Simulation summary

DFT-r2SCAN predicts that Ba6SrMg5 (space group Immm) has a ⟨q_Bader⟩(Ba) of 0.85 e, a ⟨q_Bader⟩(Sr) of 0.69 e and a ⟨q_Bader⟩(Mg) of -1.16 e.